First-principles data

trisilicon tetranitride, beryllium diffusing interstitially, β-phase, q = +2 by CCSD(T) embedded in RPA+ (remark: this method missed its lab check) -> ΔE_m ([0 0 1] direction) 0.15 eV
hexagonal titanium [P63/mmc, no. 194], boron diffusing interstitially, hcp by r2SCAN -> barrier to migration along the (0 0 1) plane 1.26 eV, upper limit of the migration energy for three-dimensional diffusion 1.34 eV